Q: What does DFT (r2SCAN) give for RuO2 (P4_2/mnm) (6 GPa)?
A: The ρλ along the c-axis is 14.81 10⁻¹⁶ Ω m².

Task: estimate the DFT (r2SCAN) result for LaGeSi (P6_3/mmc).
Answer: ρλ along the c-axis 13.27 10⁻¹⁶ Ω m²

Task: estimate the DFT (PBEsol) result for rock-salt ZrC (Fm-3m) (-1.5% biaxial strain in the (001) plane).
Answer: ρλ along the c-axis 30.30 10⁻¹⁶ Ω m², energy relative to the unstrained structure 10.50 meV atom⁻¹ and half-trace of the in-plane stress tensor (compression negative) -9.147 GPa

Q: What does DFT (PBEsol) give for alpha′-Ag3In (Pm-3m) ((001) biaxial strain, ε = -1%)?
A: The ρλ along the c-axis is 9.245 10⁻¹⁶ Ω m².

Task: estimate the DFT (PBE) result for hcp Zn (P6_3/mmc) ((0001) biaxial strain, ε = -1.2%).
Answer: ρλ along the c-axis 7.019 10⁻¹⁶ Ω m²

Q: What does DFT (r2SCAN) give for hcp Re (P6_3/mmc) (5 GPa)?
A: The ρλ along the c-axis is 4.526 10⁻¹⁶ Ω m².

Task: estimate the DFT (PBEsol) result for LaRu2Si2 (I4/mmm).
Answer: ρλ along the c-axis 9.078 10⁻¹⁶ Ω m²

Q: What does DFT (PBEsol) give for hexagonal WC (P-6m2) (+1.2% uniaxial strain along [0001])?
A: The ρλ along the c-axis is 25.93 10⁻¹⁶ Ω m², the energy relative to the unstrained structure is 4.179 meV atom⁻¹ and the uniaxial stress σ (positive in tension) is 10.71 GPa.